{"formula": "RhV2S4 (rhodium vanadium sulfide)", "sg": "C2/m, monoclinic", "xc": "r2SCAN meta-GGA", "avg. Bader charge (Rh) [e]": 0.54, "avg. Bader charge (V) [e]": 1.45, "avg. Bader charge (S) [e]": -0.86}
{"formula": "Hf-Zr-Fe-Sn compound Hf3Zr3FeSn2", "sg": "P-62m, hexagonal", "xc": "r2SCAN meta-GGA", "avg. Bader charge (Hf) [e]": 0.79, "avg. Bader charge (Zr) [e]": 1.00, "avg. Bader charge (Fe) [e]": -2.05, "avg. Bader charge (Sn) [e]": -1.67}
{"formula": "Ir-Zn compound IrZn3", "sg": "I4/mmm, tetragonal", "xc": "r2SCAN meta-GGA", "avg. Bader charge (Ir) [e]": -1.04, "avg. Bader charge (Zn) [e]": 0.35}
{"formula": "Y2ScIn3Te6", "sg": "C2/m", "xc": "r2SCAN+rVV10", "avg. Bader charge (Y) [e]": 1.83, "avg. Bader charge (Sc) [e]": 1.68, "avg. Bader charge (In) [e]": 0.57, "avg. Bader charge (Te) [e]": -1.17}
{"formula": "RuMo2S4 (ruthenium molybdenum sulfide)", "sg": "P-1, triclinic", "xc": "r2SCAN meta-GGA", "avg. Bader charge (Ru) [e]": 0.43, "avg. Bader charge (Mo) [e]": 1.21, "avg. Bader charge (S) [e]": -0.71}
{"formula": "Y6RhAs2 (yttrium rhodium arsenide)", "sg": "P-62m, hexagonal", "xc": "r2SCAN+rVV10", "avg. Bader charge (Y) [e]": 1.26, "avg. Bader charge (Rh) [e]": -3.25, "avg. Bader charge (As) [e]": -2.16}
{"formula": "Y2Pt5B (yttrium platinum boride)", "sg": "Cm, monoclinic", "xc": "r2SCAN meta-GGA", "avg. Bader charge (Y) [e]": 1.86, "avg. Bader charge (Pt) [e]": -0.84, "avg. Bader charge (B) [e]": 0.46}
{"formula": "SrMgSb2 (strontium magnesium antimonide)", "sg": "P4/nmm, tetragonal", "xc": "r2SCAN+rVV10", "avg. Bader charge (Sr) [e]": 1.41, "avg. Bader charge (Mg) [e]": 1.54, "avg. Bader charge (Sb) [e]": -1.48}
{"formula": "Mn-Ir-Zn compound MnIrZn4", "sg": "Cmcm, orthorhombic", "xc": "r2SCAN meta-GGA", "avg. Bader charge (Mn) [e]": 0.69, "avg. Bader charge (Ir) [e]": -1.19, "avg. Bader charge (Zn) [e]": 0.13}
{"formula": "ZnIn2Cl4 (zinc indium chloride)", "sg": "P21/m, monoclinic", "xc": "r2SCAN+rVV10", "avg. Bader charge (Zn) [e]": 1.15, "avg. Bader charge (In) [e]": 0.81, "avg. Bader charge (Cl) [e]": -0.69}
{"formula": "Cs2OsCl5F", "sg": "I4mm, tetragonal", "xc": "r2SCAN+rVV10", "avg. Bader charge (Cs) [e]": 0.88, "avg. Bader charge (Os) [e]": 1.68, "avg. Bader charge (Cl) [e]": -0.56, "avg. Bader charge (F) [e]": -0.65}
{"formula": "V7P4", "sg": "C2/m", "xc": "r2SCAN meta-GGA", "avg. Bader charge (V) [e]": 0.92, "avg. Bader charge (P) [e]": -1.61}
{"formula": "CsTlSO4", "sg": "Cmcm, orthorhombic", "xc": "r2SCAN meta-GGA", "avg. Bader charge (Cs) [e]": 0.89, "avg. Bader charge (Tl) [e]": 0.86, "avg. Bader charge (S) [e]": 4.02, "avg. Bader charge (O) [e]": -1.44}
{"formula": "Pd6In2P", "sg": "P-62m", "xc": "r2SCAN meta-GGA", "avg. Bader charge (Pd) [e]": -0.24, "avg. Bader charge (In) [e]": 0.68, "avg. Bader charge (P) [e]": 0.05}
{"formula": "Y-Mg-Zn compound YMg6Zn6", "sg": "Immm, orthorhombic", "xc": "r2SCAN meta-GGA", "avg. Bader charge (Y) [e]": 1.35, "avg. Bader charge (Zn) [e]": -1.49}
{"formula": "La3IrIn3Sn2", "sg": "P-62m", "xc": "r2SCAN meta-GGA", "avg. Bader charge (La) [e]": 1.39, "avg. Bader charge (Ir) [e]": -1.60, "avg. Bader charge (In) [e]": 0.00, "avg. Bader charge (Sn) [e]": -1.28}
{"formula": "La2AuO2 (lanthanum gold oxide)", "sg": "I4/mmm, tetragonal", "xc": "r2SCAN meta-GGA", "avg. Bader charge (La) [e]": 1.97, "avg. Bader charge (Au) [e]": -1.25, "avg. Bader charge (O) [e]": -1.35}
{"formula": "MgZn2Al3", "sg": "Immm", "xc": "r2SCAN meta-GGA", "avg. Bader charge (Mg) [e]": 1.59, "avg. Bader charge (Zn) [e]": -1.56, "avg. Bader charge (Al) [e]": 0.51}
{"formula": "Ba2SrY2Cu2PtO10", "sg": "C2/m, monoclinic", "xc": "r2SCAN+U", "avg. Bader charge (Ba) [e]": 1.58, "avg. Bader charge (Sr) [e]": 1.63, "avg. Bader charge (Y) [e]": 2.20, "avg. Bader charge (Cu) [e]": 1.05, "avg. Bader charge (Pt) [e]": 1.44, "avg. Bader charge (O) [e]": -1.27}
{"formula": "Zr-Rh-Ir compound Zr6Rh5Ir", "sg": "Immm, orthorhombic", "xc": "r2SCAN meta-GGA", "avg. Bader charge (Zr) [e]": 1.60, "avg. Bader charge (Rh) [e]": -1.50, "avg. Bader charge (Ir) [e]": -2.07}
{"formula": "La3NiAl", "sg": "P42/mnm", "xc": "r2SCAN meta-GGA", "avg. Bader charge (La) [e]": 0.71, "avg. Bader charge (Ni) [e]": -1.21, "avg. Bader charge (Al) [e]": -0.92}
{"formula": "Mg-Pt-Ga compound Mg2Pt2Ga", "sg": "C2/c, monoclinic", "xc": "r2SCAN meta-GGA", "avg. Bader charge (Mg) [e]": 1.61, "avg. Bader charge (Pt) [e]": -1.75, "avg. Bader charge (Ga) [e]": 0.27}
{"formula": "Sc-Ni-Ga compound ScNiGa", "sg": "Pnma, orthorhombic", "xc": "r2SCAN meta-GGA", "avg. Bader charge (Sc) [e]": 1.56, "avg. Bader charge (Ni) [e]": -1.06, "avg. Bader charge (Ga) [e]": -0.49}
{"formula": "Sr-Zr-Nb-Ir compound SrZrNbIr2", "sg": "I-4m2, tetragonal", "xc": "r2SCAN meta-GGA", "avg. Bader charge (Sr) [e]": 1.35, "avg. Bader charge (Zr) [e]": 1.52, "avg. Bader charge (Nb) [e]": 1.06, "avg. Bader charge (Ir) [e]": -1.96}
{"formula": "CdCoCl4 (cadmium cobalt chloride)", "sg": "C2/m, monoclinic", "xc": "r2SCAN+U+rVV10", "avg. Bader charge (Cd) [e]": 1.21, "avg. Bader charge (Co) [e]": 1.27, "avg. Bader charge (Cl) [e]": -0.62}
{"formula": "NaLa(SeO3)2", "sg": "P21/c, monoclinic", "xc": "r2SCAN meta-GGA", "avg. Bader charge (Na) [e]": 0.90, "avg. Bader charge (La) [e]": 2.30, "avg. Bader charge (Se) [e]": 2.01, "avg. Bader charge (O) [e]": -1.20}
{"formula": "Co-Pt compound Co2Pt", "sg": "I41/amd, tetragonal", "xc": "r2SCAN meta-GGA", "avg. Bader charge (Co) [e]": 0.37, "avg. Bader charge (Pt) [e]": -0.75}
{"formula": "Hf-Co-Ru compound Hf6Co5Ru", "sg": "Immm, orthorhombic", "xc": "r2SCAN meta-GGA", "avg. Bader charge (Hf) [e]": 1.41, "avg. Bader charge (Co) [e]": -1.30, "avg. Bader charge (Ru) [e]": -1.94}
{"formula": "Li2B2O4(OH)4", "sg": "P21/c, monoclinic", "xc": "r2SCAN+rVV10", "avg. Bader charge (Li) [e]": 0.91, "avg. Bader charge (H) [e]": 0.64, "avg. Bader charge (B) [e]": 2.43, "avg. Bader charge (O) [e]": -1.15}
{"formula": "Li2(NH3)8Te2", "sg": "P-1, triclinic", "xc": "r2SCAN+rVV10", "avg. Bader charge (Li) [e]": 0.89, "avg. Bader charge (N) [e]": -1.22, "avg. Bader charge (H) [e]": 0.39, "avg. Bader charge (Te) [e]": -0.65}
{"formula": "V2PtN (vanadium platinum nitride)", "sg": "Cmcm, orthorhombic", "xc": "r2SCAN meta-GGA", "avg. Bader charge (V) [e]": 1.36, "avg. Bader charge (Pt) [e]": -1.02, "avg. Bader charge (N) [e]": -1.71}
{"formula": "Cs2Pt(SeO3)2", "sg": "C2/m", "xc": "r2SCAN meta-GGA", "avg. Bader charge (Cs) [e]": 0.89, "avg. Bader charge (Pt) [e]": 0.92, "avg. Bader charge (Se) [e]": 1.95, "avg. Bader charge (O) [e]": -1.10}